First-principles data

r²SCAN gives a MgHf₂N₃(0 1 0) slab [Pnma] (remark: on (010), O next to Hf, H to Hf and N) a r²SCAN barrier height ΔE‡ for dissociating adsorbed H₂O of 0.08 eV and a r2SCAN transition-state energy for H₂O dissociation of -0.686 eV.